Ba3MgTa2O9 (space group P-3m1), Ta on Mg's site, in the growth that favours it most | r2SCAN with HSE06 band edges (remark: further charges may be stable) | formation energy at the VBM for charge state +3 -11.73 eV
cubic Zn4B6O13 (space group No. 217), point defect Mn_Zn, growth conditions giving the lowest defect formation energy | r2SCAN with HSE06 band edges | formation energy at the VBM for charge state +3 -1.98 eV | formation energy at the VBM for charge state +2 -2.28 eV | formation energy at the VBM for charge state +1 -1.72 eV
tetragonal Ga2TeSe2 (space group No. 109), point defect Se_Ga, growth conditions giving the lowest defect formation energy | r2SCAN+rVV10 with HSE06 band edges (remark: further charges may be stable) | formation energy at the VBM for charge state 0 2.28 eV | formation energy at the VBM for charge state -1 3.23 eV | formation energy at the VBM for charge state -2 4.91 eV | formation energy at the VBM for charge state -3 6.73 eV
orthorhombic CaPdP2O7 (space group No. 74), point defect C_O, 16j site at (0.22, 0.14, 0.44), most favorable growth conditions for the defect | r2SCAN with HSE06 band edges (remark: further charges may be stable) | formation energy at the VBM for charge state 0 6.58 eV | formation energy at the VBM for charge state -1 8.14 eV
rhombohedral KScO2 (space group No. 166), point defect Sc_K, growth conditions giving the lowest defect formation energy | r2SCAN with HSE06 band edges | formation energy at the VBM for charge state +2 -4.79 eV | formation energy at the VBM for charge state +1 -0.57 eV | formation energy at the VBM for charge state 0 3.98 eV | formation energy at the VBM for charge state -1 8.93 eV
α-germanium telluride, point defect As_i, growth conditions giving the lowest defect formation energy | r2SCAN+rVV10 with HSE06 band edges | formation energy at the VBM for charge state +3 2.41 eV | formation energy at the VBM for charge state 0 2.21 eV | formation energy at the VBM for charge state -1 2.37 eV | formation energy at the VBM for charge state -2 3.38 eV | formation energy at the VBM for charge state -3 4.22 eV
2H-tungsten disulfide (space group No. 194), point defect F_S, growth conditions giving the lowest defect formation energy | r2SCAN+rVV10 with HSE06 band edges | formation energy at the VBM for charge state +1 1.16 eV | formation energy at the VBM for charge state 0 1.78 eV | formation energy at the VBM for charge state -1 3.21 eV
monoclinic La4Al2O9 (space group No. 14), point defect V_O, 4e (0.43, 0, 0.11), under optimal growth conditions for forming this defect | r2SCAN with HSE06 band edges (remark: further charges may be stable) | formation energy at the VBM for charge state +2 -6.88 eV | formation energy at the VBM for charge state +1 -3.33 eV | formation energy at the VBM for charge state 0 1.47 eV
monoclinic cadmium arsenate (Cd3(AsO4)2) (space group No. 14), point defect Mo_As, 4e (0.39, 0.09, 0.19), under optimal growth conditions for forming this defect | r2SCAN with HSE06 band edges (remark: further charges may be stable) | formation energy at the VBM for charge state +1 -2.56 eV | formation energy at the VBM for charge state 0 0.91 eV
β-GeS2 (space group P21/c), Ge on S's site, site 4e at 0.33 0.03 0.8, in the growth that favours it most | r2SCAN+rVV10 with HSE06 band edges | formation energy at the VBM for charge state +2 -0.46 eV | formation energy at the VBM for charge state +1 0.64 eV | formation energy at the VBM for charge state 0 1.42 eV | formation energy at the VBM for charge state -1 3.54 eV | formation energy at the VBM for charge state -2 6.02 eV
orthorhombic silver copper sulfide (AgCuS) (space group No. 63), point defect V_Cu, growth conditions giving the lowest defect formation energy | r2SCAN with HSE06 band edges | formation energy at the VBM for charge state 0 0.41 eV | formation energy at the VBM for charge state -1 0.46 eV
double perovskite Sr2NdTaO6, point defect Sr_Nd, growth conditions giving the lowest defect formation energy | r2SCAN with HSE06 band edges | formation energy at the VBM for charge state -1 2.25 eV